DFT (r2SCAN) run on B1 Co4 Tb1 (P6/mmm, No. 191) finished: shear modulus = 77.4 GPa, elastic modulus (E) = 201 GPa, lateral contraction ratio ν = 0.30, mass per unit volume = 9.13 g cm⁻³, bulk modulus (K) = 167 GPa, universal anisotropy index A^U = 0.07